Calculated properties

According to DFT-r2SCAN, BaFeN3 (C2/m) has a theoretical electronic band gap of 0.00 eV.
At the r²SCAN+rVV10 level, C6H6CuN2O4 (C2/c) shows an avg. on-site spring constant k of Cu of 196 N/m, an avg. on-site spring constant k of C of 850 N/m, an avg. on-site spring constant k of O of 409 N/m, an avg. on-site spring constant k of N of 660 N/m and an avg. on-site spring constant k of H of 228 N/m.
At the DFT-HSE06 level, BaAu2GeS4 (C2221) shows a theoretical electronic band gap of 1.75 eV.
According to DFT-r2SCAN, Ba3GaN3 (P63/m) has an energy above the convex hull of 0.0 meV/atom, an atomization energy per atom of 4.03 eV atom⁻¹ and a ρ of 5.43 g/cm3.
At the DFT-r2SCAN level, YSc5Ni4 (P4/mmm) shows an ε_2 at 3 eV excluding the intraband (Drude) term of 12 and an ε_2 at 5 eV excluding the intraband (Drude) term of 8.7.
At the r²SCAN+rVV10 level, Rb3Tl2AgCl6 (C2/m) shows a mean Bader effective charge Q_B of Rb of 0.85 e, a mean Bader effective charge Q_B of Tl of 0.71 e, a mean Bader effective charge Q_B of Ag of 0.63 e and a mean Bader effective charge Q_B of Cl of -0.77 e.
According to PET-OMat-S (machine-learned potential), TiTaNbC3 (P-3m1) has a softest optical mode frequency at q = 0 (negative if unstable) of 71.47 cm-1.
At the DFT-r2SCAN level, BaZr4N6 (P21/m) shows an atomic volume of 15.6 Å3/atom.
At the DFT-r2SCAN level, ErSi2 (P6/mmm) shows an ε_2 at 3 eV excluding the intraband (Drude) term of 11 and an ε_2 at 5 eV excluding the intraband (Drude) term of 10.
According to DFT-r2SCAN, RbEr2Cu3S5 (Cmcm) has an EFG V_zz (Rb) of 4.32 ×10²¹ V/m², an electric field gradient asymmetry η at the rubidium nucleus of 0.51, a Rb quadrupolar coupling magnitude of 13.9 MHz and a highest pure quadrupole resonance frequency of rubidium of 7.27 MHz.
According to DFT-r2SCAN, Cr3Si (Pm-3n) has a bulk modulus K of 147 GPa.
At the rev-vdW-DF2 level, CuC2N3 (Cmcm) shows an atomic volume of 13.4 Å3/atom.
At the DFT-r2SCAN level, Y8RhPt5 (I-4) shows a D(E_F) with spin-orbit interaction of 0.47 per eV per atom and a cohesive energy including spin-orbit coupling of 5.62 eV atom⁻¹.
At the r²SCAN+rVV10 level, Sc2H2Br3Cl (P3m1) shows a formation energy of -1.62 eV atom⁻¹.
According to r²SCAN+rVV10, melt-quenched amorphous Si0.59Ba0.28Mg0.13O0.746N0.563 (remark: a learned potential made the glass; this method failed its lab check; its conductivities tend to be low) has an Allen-Feldman thermal conductivity at room temperature of 0.658 W m⁻¹ K⁻¹ and a heat diffusivity at room temperature of 0.353 mm²/s.
According to DFT-HSE06, LaScNi2Sn2 (P-3m1) (at a pressure of 3 GPa) has a softest optical mode frequency at q = 0 (negative if unstable) of 97.40 cm-1.
At the DFT-r2SCAN level, La2Ru2Ga2C (C2/m) shows a second-order elastic constant C11 of 97.2 GPa, a second-order elastic constant C12 of 72.0 GPa, a second-order elastic constant C13 of 41.8 GPa, a second-order elastic constant C22 of 160 GPa, a second-order elastic constant C23 of 59.3 GPa and a second-order elastic constant C33 of 153 GPa.
At the DFT-HSE06 level, the neutral Se vacancy in AgScSe2 (P-3m1) shows a change in net magnetic moment per vacancy of 0.00 μB.
At the DFT-r2SCAN level, Au6ZnIn (P4/mmm) shows an EFG V_zz (Zn) of -0.17 ×10²¹ V/m², an electric field gradient asymmetry η at the zinc nucleus of 0.00, a Zn quadrupolar coupling magnitude of 0.502 MHz, a highest pure quadrupole resonance frequency of zinc of 0.151 MHz, an EFG V_zz (In) of 1.12 ×10²¹ V/m² and an electric field gradient asymmetry η at the indium nucleus of 0.00.
According to DFT-r2SCAN, Sc4SnN2S (P-6m2) (remark: metallic, and in good metals electrons carry most of the heat) has an electronic thermal conductivity from the Wiedemann–Franz law at room temperature of 30 W m⁻¹ K⁻¹, a bulk/shear modulus ratio of 1.42, a longitudinal sound velocity of 7.29 km s⁻¹, a shear-wave speed c_s of 4.40 km s⁻¹, a mean sound speed of 4.86 km s⁻¹, a Debye temp. of 579 K and a minimum lattice thermal conductivity κ_min of 1.4 W m⁻¹ K⁻¹.
According to DFT-r2SCAN, HfFe6Ge6 (P6/mmm) has a shortest Fe–Ge bond length of 2.50 Å and a shortest Hf–Ge bond length of 2.74 Å.
At the r²SCAN+rVV10 shifted to the HSE06 gap level, Cr2ZrO8 (P-3m1) shows a photon energy at which the direct absorption coefficient reaches 1 μm⁻¹ of 3.46 eV, a theoretical E_onset − E_g of 0.13 eV, a photon energy at which the direct absorption coefficient reaches 10 μm⁻¹ of 3.74 eV, an α_direct at λ = 589 nm of 0.00 per μm and a maximum theoretical PV efficiency for a 0.5-micrometer-thick absorber (direct absorption only) of 1.4 %.
According to derived from the RPA on the spins' coupling (on r²SCAN+U's orbitals), langasite-type Sr3Fe3TaSi2O14 has a RPA energy of the ferromagnetic state relative to the most stable antiparallel order of 17 meV per magnetic atom.
At the DFT-r2SCAN level, a self-trapped electron in RhSbP (P21/c) (remark: no self-trapped carrier was found) shows a trapping energy E_trap of 0.00 eV.